formula  symmetry  case  lab value  theory  remark  result
Si2SeS3  Cm  S vacancy, site 2a at 0.89 0 0.1  -  r2SCAN+rVV10 with HSE06 band edges  -  full width at half maximum of the emission band at 300 K for hole capture at charge -1 0.44 eV
triclinic SmKHP3O10  P-1, no. 2  -  -  DFT-r2SCAN  -  magnitude of the H quadrupole coupling constant 0.161 MHz; highest NQR transition frequency for H 0.126 MHz
orthorhombic InZn3Ba2  Fmmm, no. 69  -  -  DFT-r2SCAN  -  real part of the relative permittivity at 633 nm -6.7; imaginary permittivity ε″ at 633 nm 6.6
trigonal lead perrhenate  P31m, no. 157  -  PbRe2O8 (phase not stated): density 6.93 g/cm³  DFT-r2SCAN  -  energy above the ground-state hull 0.0 meV/atom; cohesive energy of the solid 5.44 eV atom⁻¹; mass density 6.78 g/cm^3; E_form (SOC) -1.698 eV atom⁻¹
rhombohedral TiNiF6  R-3, no. 148  -  -  r2SCAN+U  -  Néel transition temperature 4.9 K; T_MF 6.5 K; paramagnetic Curie temperature θ_p -7.3 K; spin wave (SW) bandwidth W_SW 1.8 meV; largest spin-wave velocity 1.1 km s⁻¹
rhombohedral HfLa3K3S8  R-3m, no. 166  -  -  r2SCAN+rVV10  -  K 3p orbital occupancy per atom 6.0; VBM-referenced center of mass of the occupied K 3p partial DOS -12.47 eV; La 5d orbital occupancy per atom 1.7; La 4f orbital occupancy per atom 0.2; VBM-referenced center of mass of the occupied La 4f partial DOS -0.72 eV; Hf 5d orbital occupancy per atom 2.5
tetragonal Ru2Sc2Y  P4/mbm, no. 127  -  -  DFT-r2SCAN  -  wavelength of the dip in reflectivity 440 nm; reflectance at the dip 53 %
tetragonal In5PtCa  P4/mmm, no. 123  Ag at the In position (11-fold site), site fraction 1/20  -  rev-vdW-DF2  -  D(E) averaged from about 0.4 eV below to about 0.4 eV above E_F 0.343 states/eV per atom
Pd5Sn  R32  -  -  DFT-PBEsol  -  E_form -0.4 eV atom⁻¹
trigonal Al4Ti8C3O  P-3m1, no. 164  -  -  DFT-r2SCAN  -  DOS at E_F 0.35 per eV per atom
trigonal Mo2AgAcO8  P-3m1, no. 164  -  -  DFT-r2SCAN  -  CBM effective mass 4.70 m_0
monoclinic V3Nb2Si4  P21/c, no. 14  -  -  DFT-r2SCAN  metallic, and in good metals electrons carry most of the heat  ratio of bulk modulus to shear modulus 1.80; v_l 7.63 km s⁻¹; speed of sound (transverse waves) 4.31 km s⁻¹; v_m 4.80 km s⁻¹; Debye temperature θ_D 593 K; minimum lattice thermal conductivity 1.6 W m⁻¹ K⁻¹
monoclinic Ba7B4Se13  C2/c, no. 15  -  -  r2SCAN + SOC  -  VB spin splitting 0.00 meV; spin-splitting parameter α of the valence band 0.00 eV Å; spin-splitting energy ΔE (CB) 0.00 meV; coefficient α of the linear-in-k spin splitting in the conduction band 0.00 eV Å
trigonal Ca2SrTe3  P-3m1, no. 164  electrons  -  HSE06 + SOC  -  thermoelectric power (TEP) at 600 K with doping of 1e+18 per cubic centimetre -567 uV/K; thermoelectric power (TEP) at 600 K with doping of 1e+19 per cubic centimetre -370 uV/K; thermoelectric power (TEP) at 600 K with doping of 1e+20 per cubic centimetre -183 uV/K; thermoelectric power (TEP) at 600 K with doping of 1e+21 per cubic centimetre -55 uV/K
tetragonal PbTa2  I4/mmm, no. 139  -  -  DFT-r2SCAN  -  length of lattice vector a 3.578 Å; c-axis length 9.264 Å; mass density 15.94 g/cm^3; average nearest-neighbor distance 2.911 Å; shortest center-to-vertex distance in the Pb coordination polyhedron 2.993 Å; maximum first-shell bond length around lead 3.014 Å
La2Mg3Pd2  C2/m  -  -  DFT-r2SCAN  -  DOS at E_F 0.60 per eV per atom
rhombohedral V15MnSi8O56  R3, no. 146  -  -  DFT-r2SCAN  the magnetic order is undecided  max. atomic moment 1.41 μB; saturation magnetization 0.02 T; ferromagnetic stabilization energy relative to the lowest competing magnetic order 0.0 meV per magnetic atom
LiTiF5  Immm  -  -  DFT-HSE06  -  computed min. direct gap 6.22 eV; computed E_g (with SOC) 6.11 eV
monoclinic PaCr2Li2O7  Cm, no. 8  -  -  r2SCAN+U  -  valence band effective density of states N_v at 300 K 9.8e+19 cm^-3; splitting between the top valence band and the next same-spin band 0.66 eV; energy distance to the opposite-spin VBM 1.69 eV
MoS2(0001) [R3m] grown on KMgF3(100) [Pm-3m]  -  -  -  r2SCAN+rVV10  -  ideal work of separation 0.362 J/m²; shortest interfacial contact distance 2.90 Å; interface dipole barrier -0.312 eV
La0.59Hf0.41O1.08N0.42 glass  -  -  -  r2SCAN+rVV10  a learned potential made the glass  k_min(300 K) in the Cahill-Pohl model 0.74 W m⁻¹ K⁻¹; high-temperature amorphous limit of thermal conductivity (Cahill–Pohl) 0.79 W m⁻¹ K⁻¹; longitudinal wave velocity 4.42 km s⁻¹; transverse elastic wave velocity 2.27 km s⁻¹
orthorhombic Ag3SbS4  Pmn21, no. 31  -  -  DFT-r2SCAN  -  average net Bader charge per Ag atom 0.46 e; average net Bader charge per Sb atom 1.61 e; average net Bader charge per S atom -0.74 e
fluorite-type Sn2Pt  Fm-3m, no. 225  -1.5% equibiaxial strain in (111)  unstrained Sn2Pt (fluorite type, Fm-3m): a = 6.41 Å  DFT-r2SCAN  -  length of lattice vector a 6.463 Å; mass density 10.65 g/cm^3; average nearest-neighbor distance 2.785 Å; shortest center-to-vertex distance in the Pt coordination polyhedron 2.785 Å; maximum first-shell bond length around platinum 2.839 Å; ε_zz (z normal to the (111) plane) 1.997 %
monoclinic NiZn5O6  C2/m, no. 12  under +1.5% shear between [100] and [010]  -  DFT-HSE06  -  minimum optical phonon frequency ω_min at the Γ point (imaginary modes negative) 136.7 1/cm
Cs2RbPuO5  Immm  -  -  r2SCAN+U  -  energy above the ground-state hull 0.0 meV/atom; mass density 5.85 g/cm^3
hexagonal ordered Hf0.5Zr0.5Ni2Al  P-6m2, no. 187  -  -  DFT-r2SCAN  -  mean atoms-in-molecules (AIM) basin volume for Hf 13.5 Å3; mean atoms-in-molecules (AIM) basin volume for Zr 13.6 Å3; mean atoms-in-molecules (AIM) basin volume for Ni 18.0 Å3; mean atoms-in-molecules (AIM) basin volume for Al 7.8 Å3
cubic zirconium carbide  -  (110) plane strained biaxially by +3%, remaining dimensions unchanged  -  DFT-r2SCAN  -  minimum optical phonon frequency ω_min at the Γ point (imaginary modes negative) 325.8 1/cm
Y2SnN  P63/mmc  -  -  DFT-r2SCAN  -  C11 174 GPa; C12 55.3 GPa; C13 61.3 GPa; C33 194 GPa; C44 63.3 GPa
orthorhombic CoFeSi  Pnma, no. 62  dilute B at the Si position  -  DFT-r2SCAN  -  misfit volume ΔV -5.5 Å³ per solute atom
orthorhombic Bi4Y2La3Sb  Imm2, no. 44  -  -  vdW-DF-C09  -  D(E) averaged from about 0.4 eV below to about 0.4 eV above E_F 0.202 states/eV per atom
trigonal NaRbTeBr6  P312, no. 149  -  -  DFT-PBEsol  without LO-TO splitting  ω_max(Γ) 202 1/cm
rhombohedral BiLi6KO6  R-3m, no. 166  evaluated at temperature T = 600 K  -  DFT-r2SCAN  -  frequency at 50% cumulative lattice thermal conductivity 63 1/cm; frequency at 90% cumulative lattice thermal conductivity 344 1/cm